{"formula": "H-type La₂Si₂O₇", "case": "+0.75% [010] uniaxial strain", "xc": "r2SCAN+SOC", "calculated smallest direct gap [eV]": 5.325}